## AlB2-type MnB₂
r2SCAN+SOC results
remark: not the ground state
total magnetic moment: 2.87 μB/formula unit

## LiMg₂Bi in Fm3̄m
DFT (r2SCAN) results
total magnetic moment: 0.00 μB/formula unit